First-principles data

LaUO2Cl2 [No. 99] | r2SCAN+U | phonon contribution to the Helmholtz free energy (T = 50 K) 39 meV atom⁻¹ | phonon contribution to the Helmholtz free energy (T = 100 K) 36 meV atom⁻¹ | phonon contribution to the Helmholtz free energy (T = 200 K) 19 meV atom⁻¹ | phonon contribution to the Helmholtz free energy (T = 298 K) -7 meV atom⁻¹ | phonon contribution to the Helmholtz free energy (T = 600 K) -130 meV atom⁻¹ | phonon contribution to the Helmholtz free energy (T = 1000 K) -352 meV atom⁻¹
MgFe2PdO6 [No. 146] | r2SCAN+U | phonon contribution to the Helmholtz free energy (T = 50 K) 71 meV atom⁻¹ | phonon contribution to the Helmholtz free energy (T = 100 K) 70 meV atom⁻¹ | phonon contribution to the Helmholtz free energy (T = 200 K) 64 meV atom⁻¹ | phonon contribution to the Helmholtz free energy (T = 298 K) 50 meV atom⁻¹ | phonon contribution to the Helmholtz free energy (T = 600 K) -25 meV atom⁻¹ | phonon contribution to the Helmholtz free energy (T = 1000 K) -180 meV atom⁻¹
Pd9Si2 [No. 62] | DFT (r2SCAN) | phonon contribution to the Helmholtz free energy (T = 50 K) 30 meV atom⁻¹ | phonon contribution to the Helmholtz free energy (T = 100 K) 25 meV atom⁻¹ | phonon contribution to the Helmholtz free energy (T = 200 K) 5 meV atom⁻¹ | phonon contribution to the Helmholtz free energy (T = 298 K) -26 meV atom⁻¹ | phonon contribution to the Helmholtz free energy (T = 600 K) -165 meV atom⁻¹ | phonon contribution to the Helmholtz free energy (T = 1000 K) -408 meV atom⁻¹
Ca2YNbO6 [No. 14] | DFT (r2SCAN) | phonon contribution to the Helmholtz free energy (T = 50 K) 60 meV atom⁻¹ | phonon contribution to the Helmholtz free energy (T = 100 K) 58 meV atom⁻¹ | phonon contribution to the Helmholtz free energy (T = 200 K) 49 meV atom⁻¹ | phonon contribution to the Helmholtz free energy (T = 298 K) 31 meV atom⁻¹ | phonon contribution to the Helmholtz free energy (T = 600 K) -60 meV atom⁻¹ | phonon contribution to the Helmholtz free energy (T = 1000 K) -238 meV atom⁻¹
SrHfGeO5 [No. 15] | DFT (r2SCAN) | phonon contribution to the Helmholtz free energy (T = 50 K) 65 meV atom⁻¹ | phonon contribution to the Helmholtz free energy (T = 100 K) 63 meV atom⁻¹ | phonon contribution to the Helmholtz free energy (T = 200 K) 52 meV atom⁻¹ | phonon contribution to the Helmholtz free energy (T = 298 K) 34 meV atom⁻¹ | phonon contribution to the Helmholtz free energy (T = 600 K) -59 meV atom⁻¹ | phonon contribution to the Helmholtz free energy (T = 1000 K) -238 meV atom⁻¹
CdI2-type zirconium ditelluride | r2SCAN+rVV10 | phonon contribution to the Helmholtz free energy (T = 50 K) 20 meV atom⁻¹ | phonon contribution to the Helmholtz free energy (T = 100 K) 14 meV atom⁻¹ | phonon contribution to the Helmholtz free energy (T = 200 K) -13 meV atom⁻¹ | phonon contribution to the Helmholtz free energy (T = 298 K) -51 meV atom⁻¹ | phonon contribution to the Helmholtz free energy (T = 600 K) -213 meV atom⁻¹ | phonon contribution to the Helmholtz free energy (T = 1000 K) -487 meV atom⁻¹
CrH2 [I4/mmm] | DFT (r2SCAN) | phonon contribution to the Helmholtz free energy (T = 50 K) 141 meV atom⁻¹ | phonon contribution to the Helmholtz free energy (T = 100 K) 140 meV atom⁻¹ | phonon contribution to the Helmholtz free energy (T = 200 K) 135 meV atom⁻¹ | phonon contribution to the Helmholtz free energy (T = 298 K) 126 meV atom⁻¹ | phonon contribution to the Helmholtz free energy (T = 600 K) 77 meV atom⁻¹ | phonon contribution to the Helmholtz free energy (T = 1000 K) -31 meV atom⁻¹
CoGaV3Se8 [No. 160] | DFT (r2SCAN) | phonon contribution to the Helmholtz free energy (T = 50 K) 33 meV atom⁻¹ | phonon contribution to the Helmholtz free energy (T = 100 K) 29 meV atom⁻¹ | phonon contribution to the Helmholtz free energy (T = 200 K) 11 meV atom⁻¹ | phonon contribution to the Helmholtz free energy (T = 298 K) -17 meV atom⁻¹ | phonon contribution to the Helmholtz free energy (T = 600 K) -147 meV atom⁻¹ | phonon contribution to the Helmholtz free energy (T = 1000 K) -379 meV atom⁻¹
Ag3CuF7 [No. 8] | DFT (r2SCAN) | phonon contribution to the Helmholtz free energy (T = 50 K) 38 meV atom⁻¹ | phonon contribution to the Helmholtz free energy (T = 100 K) 34 meV atom⁻¹ | phonon contribution to the Helmholtz free energy (T = 200 K) 16 meV atom⁻¹ | phonon contribution to the Helmholtz free energy (T = 298 K) -12 meV atom⁻¹ | phonon contribution to the Helmholtz free energy (T = 600 K) -140 meV atom⁻¹ | phonon contribution to the Helmholtz free energy (T = 1000 K) -367 meV atom⁻¹
sodium disilicate [No. 14] | DFT (r2SCAN) | phonon contribution to the Helmholtz free energy (T = 50 K) 85 meV atom⁻¹ | phonon contribution to the Helmholtz free energy (T = 100 K) 84 meV atom⁻¹ | phonon contribution to the Helmholtz free energy (T = 200 K) 76 meV atom⁻¹ | phonon contribution to the Helmholtz free energy (T = 298 K) 61 meV atom⁻¹ | phonon contribution to the Helmholtz free energy (T = 600 K) -16 meV atom⁻¹ | phonon contribution to the Helmholtz free energy (T = 1000 K) -170 meV atom⁻¹
YbRh [Pm-3m] | DFT (r2SCAN) | phonon contribution to the Helmholtz free energy (T = 50 K) 19 meV atom⁻¹ | phonon contribution to the Helmholtz free energy (T = 100 K) 13 meV atom⁻¹ | phonon contribution to the Helmholtz free energy (T = 200 K) -14 meV atom⁻¹ | phonon contribution to the Helmholtz free energy (T = 298 K) -53 meV atom⁻¹ | phonon contribution to the Helmholtz free energy (T = 600 K) -216 meV atom⁻¹ | phonon contribution to the Helmholtz free energy (T = 1000 K) -493 meV atom⁻¹
cesium tin fluoride [No. 62] | DFT (r2SCAN) | phonon contribution to the Helmholtz free energy (T = 50 K) 30 meV atom⁻¹ | phonon contribution to the Helmholtz free energy (T = 100 K) 23 meV atom⁻¹ | phonon contribution to the Helmholtz free energy (T = 200 K) -1 meV atom⁻¹ | phonon contribution to the Helmholtz free energy (T = 298 K) -37 meV atom⁻¹ | phonon contribution to the Helmholtz free energy (T = 600 K) -187 meV atom⁻¹ | phonon contribution to the Helmholtz free energy (T = 1000 K) -446 meV atom⁻¹
TaCl4F [No. 82] | r2SCAN+rVV10 | phonon contribution to the Helmholtz free energy (T = 50 K) 36 meV atom⁻¹ | phonon contribution to the Helmholtz free energy (T = 100 K) 31 meV atom⁻¹ | phonon contribution to the Helmholtz free energy (T = 200 K) 10 meV atom⁻¹ | phonon contribution to the Helmholtz free energy (T = 298 K) -21 meV atom⁻¹ | phonon contribution to the Helmholtz free energy (T = 600 K) -158 meV atom⁻¹ | phonon contribution to the Helmholtz free energy (T = 1000 K) -398 meV atom⁻¹
lanthanum silver oxysulfide [No. 100] | DFT (r2SCAN) | phonon contribution to the Helmholtz free energy (T = 50 K) 35 meV atom⁻¹ | phonon contribution to the Helmholtz free energy (T = 100 K) 31 meV atom⁻¹ | phonon contribution to the Helmholtz free energy (T = 200 K) 11 meV atom⁻¹ | phonon contribution to the Helmholtz free energy (T = 298 K) -20 meV atom⁻¹ | phonon contribution to the Helmholtz free energy (T = 600 K) -154 meV atom⁻¹ | phonon contribution to the Helmholtz free energy (T = 1000 K) -391 meV atom⁻¹
Ta4Ni2C [Fd-3m] | DFT (r2SCAN) | phonon contribution to the Helmholtz free energy (T = 50 K) 42 meV atom⁻¹ | phonon contribution to the Helmholtz free energy (T = 100 K) 39 meV atom⁻¹ | phonon contribution to the Helmholtz free energy (T = 200 K) 22 meV atom⁻¹ | phonon contribution to the Helmholtz free energy (T = 298 K) -5 meV atom⁻¹ | phonon contribution to the Helmholtz free energy (T = 600 K) -127 meV atom⁻¹ | phonon contribution to the Helmholtz free energy (T = 1000 K) -347 meV atom⁻¹
thallium antimony telluride [No. 166] | r2SCAN+rVV10 | phonon contribution to the Helmholtz free energy (T = 50 K) 11 meV atom⁻¹ | phonon contribution to the Helmholtz free energy (T = 100 K) 0.0 meV atom⁻¹ | phonon contribution to the Helmholtz free energy (T = 200 K) -37 meV atom⁻¹ | phonon contribution to the Helmholtz free energy (T = 298 K) -86 meV atom⁻¹ | phonon contribution to the Helmholtz free energy (T = 600 K) -283 meV atom⁻¹ | phonon contribution to the Helmholtz free energy (T = 1000 K) -604 meV atom⁻¹
lucabindiite (KAs4O6Cl) | r2SCAN+rVV10 | phonon contribution to the Helmholtz free energy (T = 50 K) 58 meV atom⁻¹ | phonon contribution to the Helmholtz free energy (T = 100 K) 55 meV atom⁻¹ | phonon contribution to the Helmholtz free energy (T = 200 K) 39 meV atom⁻¹ | phonon contribution to the Helmholtz free energy (T = 298 K) 15 meV atom⁻¹ | phonon contribution to the Helmholtz free energy (T = 600 K) -94 meV atom⁻¹ | phonon contribution to the Helmholtz free energy (T = 1000 K) -295 meV atom⁻¹
Nb2Ir2InSb [I-42d] | DFT (r2SCAN) | phonon contribution to the Helmholtz free energy (T = 50 K) 30 meV atom⁻¹ | phonon contribution to the Helmholtz free energy (T = 100 K) 27 meV atom⁻¹ | phonon contribution to the Helmholtz free energy (T = 200 K) 8 meV atom⁻¹ | phonon contribution to the Helmholtz free energy (T = 298 K) -21 meV atom⁻¹ | phonon contribution to the Helmholtz free energy (T = 600 K) -154 meV atom⁻¹ | phonon contribution to the Helmholtz free energy (T = 1000 K) -389 meV atom⁻¹
NiFeTa4O12 [Cmmm] | r2SCAN+U | phonon contribution to the Helmholtz free energy (T = 50 K) 67 meV atom⁻¹ | phonon contribution to the Helmholtz free energy (T = 100 K) 65 meV atom⁻¹ | phonon contribution to the Helmholtz free energy (T = 200 K) 56 meV atom⁻¹ | phonon contribution to the Helmholtz free energy (T = 298 K) 39 meV atom⁻¹ | phonon contribution to the Helmholtz free energy (T = 600 K) -48 meV atom⁻¹ | phonon contribution to the Helmholtz free energy (T = 1000 K) -218 meV atom⁻¹
silver orthosilicate [No. 86] | DFT (r2SCAN) | phonon contribution to the Helmholtz free energy (T = 50 K) 57 meV atom⁻¹ | phonon contribution to the Helmholtz free energy (T = 100 K) 53 meV atom⁻¹ | phonon contribution to the Helmholtz free energy (T = 200 K) 34 meV atom⁻¹ | phonon contribution to the Helmholtz free energy (T = 298 K) 8 meV atom⁻¹ | phonon contribution to the Helmholtz free energy (T = 600 K) -111 meV atom⁻¹ | phonon contribution to the Helmholtz free energy (T = 1000 K) -324 meV atom⁻¹
Ba2NF [No. 166] | DFT (r2SCAN) | phonon contribution to the Helmholtz free energy (T = 50 K) 25 meV atom⁻¹ | phonon contribution to the Helmholtz free energy (T = 100 K) 19 meV atom⁻¹ | phonon contribution to the Helmholtz free energy (T = 200 K) -5 meV atom⁻¹ | phonon contribution to the Helmholtz free energy (T = 298 K) -41 meV atom⁻¹ | phonon contribution to the Helmholtz free energy (T = 600 K) -194 meV atom⁻¹ | phonon contribution to the Helmholtz free energy (T = 1000 K) -456 meV atom⁻¹
BaCaCoN2 [C2/m] | DFT (r2SCAN) | phonon contribution to the Helmholtz free energy (T = 50 K) 48 meV atom⁻¹ | phonon contribution to the Helmholtz free energy (T = 100 K) 46 meV atom⁻¹ | phonon contribution to the Helmholtz free energy (T = 200 K) 31 meV atom⁻¹ | phonon contribution to the Helmholtz free energy (T = 298 K) 8 meV atom⁻¹ | phonon contribution to the Helmholtz free energy (T = 600 K) -102 meV atom⁻¹ | phonon contribution to the Helmholtz free energy (T = 1000 K) -307 meV atom⁻¹
SrAlTaO5 [No. 15] | DFT (r2SCAN) | phonon contribution to the Helmholtz free energy (T = 50 K) 71 meV atom⁻¹ | phonon contribution to the Helmholtz free energy (T = 100 K) 70 meV atom⁻¹ | phonon contribution to the Helmholtz free energy (T = 200 K) 61 meV atom⁻¹ | phonon contribution to the Helmholtz free energy (T = 298 K) 45 meV atom⁻¹ | phonon contribution to the Helmholtz free energy (T = 600 K) -40 meV atom⁻¹ | phonon contribution to the Helmholtz free energy (T = 1000 K) -207 meV atom⁻¹
LiHC2O2 [P-1] | DFT (r2SCAN) | phonon contribution to the Helmholtz free energy (T = 50 K) 150 meV atom⁻¹ | phonon contribution to the Helmholtz free energy (T = 100 K) 149 meV atom⁻¹ | phonon contribution to the Helmholtz free energy (T = 200 K) 143 meV atom⁻¹ | phonon contribution to the Helmholtz free energy (T = 298 K) 132 meV atom⁻¹ | phonon contribution to the Helmholtz free energy (T = 600 K) 74 meV atom⁻¹ | phonon contribution to the Helmholtz free energy (T = 1000 K) -46 meV atom⁻¹
chromium nitride [No. 194] | DFT (r2SCAN) | phonon contribution to the Helmholtz free energy (T = 50 K) 79 meV atom⁻¹ | phonon contribution to the Helmholtz free energy (T = 100 K) 78 meV atom⁻¹ | phonon contribution to the Helmholtz free energy (T = 200 K) 74 meV atom⁻¹ | phonon contribution to the Helmholtz free energy (T = 298 K) 63 meV atom⁻¹ | phonon contribution to the Helmholtz free energy (T = 600 K) -4 meV atom⁻¹ | phonon contribution to the Helmholtz free energy (T = 1000 K) -146 meV atom⁻¹
K4ZnP2 [No. 166] | r2SCAN+rVV10 | phonon contribution to the Helmholtz free energy (T = 50 K) 24 meV atom⁻¹ | phonon contribution to the Helmholtz free energy (T = 100 K) 18 meV atom⁻¹ | phonon contribution to the Helmholtz free energy (T = 200 K) -7 meV atom⁻¹ | phonon contribution to the Helmholtz free energy (T = 298 K) -44 meV atom⁻¹ | phonon contribution to the Helmholtz free energy (T = 600 K) -200 meV atom⁻¹ | phonon contribution to the Helmholtz free energy (T = 1000 K) -466 meV atom⁻¹
La6TeO12 [No. 148] | DFT (r2SCAN) | phonon contribution to the Helmholtz free energy (T = 50 K) 54 meV atom⁻¹ | phonon contribution to the Helmholtz free energy (T = 100 K) 52 meV atom⁻¹ | phonon contribution to the Helmholtz free energy (T = 200 K) 41 meV atom⁻¹ | phonon contribution to the Helmholtz free energy (T = 298 K) 20 meV atom⁻¹ | phonon contribution to the Helmholtz free energy (T = 600 K) -79 meV atom⁻¹ | phonon contribution to the Helmholtz free energy (T = 1000 K) -269 meV atom⁻¹
PdPtS2 [No. 53] | DFT (r2SCAN) | phonon contribution to the Helmholtz free energy (T = 50 K) 45 meV atom⁻¹ | phonon contribution to the Helmholtz free energy (T = 100 K) 41 meV atom⁻¹ | phonon contribution to the Helmholtz free energy (T = 200 K) 26 meV atom⁻¹ | phonon contribution to the Helmholtz free energy (T = 298 K) 2 meV atom⁻¹ | phonon contribution to the Helmholtz free energy (T = 600 K) -113 meV atom⁻¹ | phonon contribution to the Helmholtz free energy (T = 1000 K) -323 meV atom⁻¹
Be2TeSe [I-42d] | DFT (r2SCAN) | phonon contribution to the Helmholtz free energy (T = 50 K) 55 meV atom⁻¹ | phonon contribution to the Helmholtz free energy (T = 100 K) 53 meV atom⁻¹ | phonon contribution to the Helmholtz free energy (T = 200 K) 41 meV atom⁻¹ | phonon contribution to the Helmholtz free energy (T = 298 K) 20 meV atom⁻¹ | phonon contribution to the Helmholtz free energy (T = 600 K) -81 meV atom⁻¹ | phonon contribution to the Helmholtz free energy (T = 1000 K) -273 meV atom⁻¹
Ni2FePdO6 [No. 146] | r2SCAN+U | phonon contribution to the Helmholtz free energy (T = 50 K) 67 meV atom⁻¹ | phonon contribution to the Helmholtz free energy (T = 100 K) 66 meV atom⁻¹ | phonon contribution to the Helmholtz free energy (T = 200 K) 59 meV atom⁻¹ | phonon contribution to the Helmholtz free energy (T = 298 K) 45 meV atom⁻¹ | phonon contribution to the Helmholtz free energy (T = 600 K) -34 meV atom⁻¹ | phonon contribution to the Helmholtz free energy (T = 1000 K) -194 meV atom⁻¹
xenotime thulium phosphate | DFT (r2SCAN) | phonon contribution to the Helmholtz free energy (T = 50 K) 90 meV atom⁻¹ | phonon contribution to the Helmholtz free energy (T = 100 K) 89 meV atom⁻¹ | phonon contribution to the Helmholtz free energy (T = 200 K) 81 meV atom⁻¹ | phonon contribution to the Helmholtz free energy (T = 298 K) 68 meV atom⁻¹ | phonon contribution to the Helmholtz free energy (T = 600 K) -5 meV atom⁻¹ | phonon contribution to the Helmholtz free energy (T = 1000 K) -154 meV atom⁻¹
Ba2Gd(CO3)2F3 [No. 60] | DFT (r2SCAN) | phonon contribution to the Helmholtz free energy (T = 50 K) 81 meV atom⁻¹ | phonon contribution to the Helmholtz free energy (T = 100 K) 78 meV atom⁻¹ | phonon contribution to the Helmholtz free energy (T = 200 K) 66 meV atom⁻¹ | phonon contribution to the Helmholtz free energy (T = 298 K) 47 meV atom⁻¹ | phonon contribution to the Helmholtz free energy (T = 600 K) -48 meV atom⁻¹ | phonon contribution to the Helmholtz free energy (T = 1000 K) -225 meV atom⁻¹